First-principles data

Ra2EuTeO6 (Fm-3m, #225) by DFT (r2SCAN) -> absolute local spin moment on Eu including SOC 6.52 μ_B, total spin magnetization with SOC 6.96 μB per formula unit
GdCI (C2/m, #12) by r2SCAN+rVV10 -> absolute local spin moment on Gd including SOC 6.90 μ_B
KPuP2S7 (P21/c, #14) by DFT (r2SCAN) -> absolute local spin moment on Pu including SOC 4.63 μ_B, total spin magnetization with SOC 4.86 μB per formula unit
RbFePaO5 (C2/c) by r2SCAN+U -> absolute local spin moment on Fe including SOC 3.19 μ_B